1. ThRu2Os2As10P2 (C2/m), temperature: 300: DFT-r2SCAN lattice thermal conductivity in its best direction at 300 K by the Boltzmann equation in r2SCAN 5.87 W/(m K), mean lattice thermal conductivity with one isotope of each element at 300 K by the Boltzmann equation in r2SCAN 5.53 W/(m K), share of the heat-carrying phonons' scattering that is by four-phonon collisions at 300 K by the Boltzmann equation in r2SCAN 7.2 %, free path beyond which half of the heat is carried at 300 K by the Boltzmann equation in r2SCAN 27.6 nm, lattice thermal conductivity along a at 300 K by the Boltzmann equation in r2SCAN 5.39 W/(m K), lattice thermal conductivity along b at 300 K by the Boltzmann equation in r2SCAN 5.87 W/(m K)
2. CuAu-ordered Ga0.5Al0.5N, temperature: 300: DFT-r2SCAN lattice thermal conductivity in its best direction at 300 K by the Boltzmann equation in r2SCAN 157.32 W/(m K), mean lattice thermal conductivity with one isotope of each element at 300 K by the Boltzmann equation in r2SCAN 152.69 W/(m K), share of the heat-carrying phonons' scattering that is by four-phonon collisions at 300 K by the Boltzmann equation in r2SCAN 2.1 %, free path beyond which half of the heat is carried at 300 K by the Boltzmann equation in r2SCAN 328.7 nm, lattice thermal conductivity along a at 300 K by the Boltzmann equation in r2SCAN 157.32 W/(m K), lattice thermal conductivity along b at 300 K by the Boltzmann equation in r2SCAN 157.32 W/(m K)
3. InGaTeO6 (P312), temperature: 300: DFT-r2SCAN lattice thermal conductivity in its best direction at 300 K by the Boltzmann equation in r2SCAN 15.60 W/(m K), mean lattice thermal conductivity with one isotope of each element at 300 K by the Boltzmann equation in r2SCAN 15.15 W/(m K), share of the heat-carrying phonons' scattering that is by four-phonon collisions at 300 K by the Boltzmann equation in r2SCAN 3.1 %, free path beyond which half of the heat is carried at 300 K by the Boltzmann equation in r2SCAN 72.6 nm, lattice thermal conductivity along a at 300 K by the Boltzmann equation in r2SCAN 15.60 W/(m K), lattice thermal conductivity along b at 300 K by the Boltzmann equation in r2SCAN 15.60 W/(m K)
4. RhGeTe (Pbca): DFT-r2SCAN lattice thermal conductivity in its best direction at 300 K by the Boltzmann equation in r2SCAN 13.84 W/(m K)
5. Ag2SnTe2Se (Cmc2_1): DFT-r2SCAN lattice thermal conductivity in its best direction at 300 K by the Boltzmann equation in r2SCAN 0.69 W/(m K)
6. Si2TeSe3 (C2), temperature: 300: r²SCAN+rVV10 lattice thermal conductivity in its best direction at 300 K by the Boltzmann equation in r2SCAN 6.32 W/(m K), mean lattice thermal conductivity with one isotope of each element at 300 K by the Boltzmann equation in r2SCAN 5.37 W/(m K), share of the heat-carrying phonons' scattering that is by four-phonon collisions at 300 K by the Boltzmann equation in r2SCAN 9.5 %, free path beyond which half of the heat is carried at 300 K by the Boltzmann equation in r2SCAN 40.8 nm, lattice thermal conductivity along a at 300 K by the Boltzmann equation in r2SCAN 4.67 W/(m K), lattice thermal conductivity along b at 300 K by the Boltzmann equation in r2SCAN 4.50 W/(m K)
7. TaBO4 (tantalum orthoborate) (I4_1/amd), temperature: 300: DFT-r2SCAN lattice thermal conductivity in its best direction at 300 K by the Boltzmann equation in r2SCAN 51.86 W/(m K), mean lattice thermal conductivity with one isotope of each element at 300 K by the Boltzmann equation in r2SCAN 46.17 W/(m K), share of the heat-carrying phonons' scattering that is by four-phonon collisions at 300 K by the Boltzmann equation in r2SCAN 2.5 %, free path beyond which half of the heat is carried at 300 K by the Boltzmann equation in r2SCAN 185.5 nm, lattice thermal conductivity along a at 300 K by the Boltzmann equation in r2SCAN 43.09 W/(m K), lattice thermal conductivity along b at 300 K by the Boltzmann equation in r2SCAN 43.09 W/(m K)
8. MgSb2 (I4_122), temperature: 300: r²SCAN+rVV10 lattice thermal conductivity in its best direction at 300 K by the Boltzmann equation in r2SCAN 4.23 W/(m K), mean lattice thermal conductivity with one isotope of each element at 300 K by the Boltzmann equation in r2SCAN 3.50 W/(m K), share of the heat-carrying phonons' scattering that is by four-phonon collisions at 300 K by the Boltzmann equation in r2SCAN 11.5 %, free path beyond which half of the heat is carried at 300 K by the Boltzmann equation in r2SCAN 51.9 nm, lattice thermal conductivity along a at 300 K by the Boltzmann equation in r2SCAN 3.08 W/(m K), lattice thermal conductivity along b at 300 K by the Boltzmann equation in r2SCAN 3.08 W/(m K)
9. CdGa2SnP4 (I-42m), temperature: 300: r²SCAN+rVV10 lattice thermal conductivity in its best direction at 300 K by the Boltzmann equation in r2SCAN 27.97 W/(m K), mean lattice thermal conductivity with one isotope of each element at 300 K by the Boltzmann equation in r2SCAN 29.64 W/(m K), share of the heat-carrying phonons' scattering that is by four-phonon collisions at 300 K by the Boltzmann equation in r2SCAN 15.5 %, free path beyond which half of the heat is carried at 300 K by the Boltzmann equation in r2SCAN 351.6 nm, lattice thermal conductivity along a at 300 K by the Boltzmann equation in r2SCAN 27.97 W/(m K), lattice thermal conductivity along b at 300 K by the Boltzmann equation in r2SCAN 27.97 W/(m K)
10. FeSi-type ruthenium monosilicide: DFT-r2SCAN lattice thermal conductivity in its best direction at 300 K by the Boltzmann equation in r2SCAN 16.02 W/(m K)
11. AgGaSi2As4 (Pc), temperature: 300, grain: 50: DFT-r2SCAN lattice thermal conductivity in its best direction at 300 K by the Boltzmann equation in r2SCAN 8.27 W/(m K), mean lattice thermal conductivity with one isotope of each element at 300 K by the Boltzmann equation in r2SCAN 7.86 W/(m K), share of the heat-carrying phonons' scattering that is by four-phonon collisions at 300 K by the Boltzmann equation in r2SCAN 12.4 %, free path beyond which half of the heat is carried at 300 K by the Boltzmann equation in r2SCAN 259.2 nm, lattice thermal conductivity along a at 300 K by the Boltzmann equation in r2SCAN 8.22 W/(m K), lattice thermal conductivity along b at 300 K by the Boltzmann equation in r2SCAN 7.54 W/(m K)
12. zinc blende Ge0.5Si0.5 (F-43m): DFT-r2SCAN lattice thermal conductivity in its best direction at 300 K by the Boltzmann equation in r2SCAN 135.15 W/(m K)
13. KHg2AlTe4 (P3121), temperature: 300: DFT-r2SCAN lattice thermal conductivity in its best direction at 300 K by the Boltzmann equation in r2SCAN 0.32 W/(m K), mean lattice thermal conductivity with one isotope of each element at 300 K by the Boltzmann equation in r2SCAN 0.27 W/(m K), share of the heat-carrying phonons' scattering that is by four-phonon collisions at 300 K by the Boltzmann equation in r2SCAN 18.0 %, free path beyond which half of the heat is carried at 300 K by the Boltzmann equation in r2SCAN 14.9 nm, lattice thermal conductivity along a at 300 K by the Boltzmann equation in r2SCAN 0.32 W/(m K), lattice thermal conductivity along b at 300 K by the Boltzmann equation in r2SCAN 0.32 W/(m K)
14. Li6C3Cl2 (Pbca): DFT-r2SCAN lattice thermal conductivity in its best direction at 300 K by the Boltzmann equation in r2SCAN 1.86 W/(m K)